Simulation summary

Q: What does DFT (LDA) give for TiMoRu6 (P4/mmm)?
A: The density of states within about 0.2 eV of the Fermi level is 1.160 states/eV per atom.